Simulation summary

Task: estimate the DFT-r2SCAN result for Al1 Au1 C2 Ti4 (P-6m2).
Answer: total magnetic moment per atom 0.1 μB/atom

Q: What does r²SCAN+U give for Fe1 O6 Pd1 Te1 (P312)?
A: The total magnetic moment per atom is 0.0 μB/atom.

Task: estimate the DFT-PBEsol result for Co1 Pd1 Pt2 (P4/mmm) (using the CoPt2Ni cell parameters).
Answer: total magnetic moment per atom 0.7 μB/atom

Q: What does DFT-HSE06 give for MoTeSe (Pbca)?
A: The total magnetic moment per atom is 0.0 μB/atom.

Q: What does DFT-r2SCAN give for In2 Ti3 Zn2 (Cmmm)?
A: The total magnetic moment per atom is 0.0 μB/atom.

Q: What does SOGGA11 give for Cu1 Mn2 Pt1 (F222) (remark: not the ground state)?
A: The total magnetic moment per atom is 2.0 μB/atom.

Task: estimate the DFT-r2SCAN result for Ir1 Mn2 (I41/amd).
Answer: total magnetic moment per atom 0.0 μB/atom

Q: What does r²SCAN+U+rVV10 give for Co1 F7 In1 (P4/nmm)?
A: The total magnetic moment per atom is 0.0 μB/atom.

Task: estimate the AM05 result for Cr1 Ir3 (Pm-3m).
Answer: total magnetic moment per atom 0.3 μB/atom

Q: What does DFT-r2SCAN give for Co1 Ni1 Se4 (Pnma) (remark: the magnetic order is undecided)?
A: The total magnetic moment per atom is 0.0 μB/atom.

Task: estimate the r²SCAN+U+rVV10 result for Cs3Tl3VI8 (R-3m).
Answer: total magnetic moment per atom 0.0 μB/atom

Task: estimate the HSE12 result for Mg4Co (Ibam).
Answer: total magnetic moment per atom 0.3 μB/atom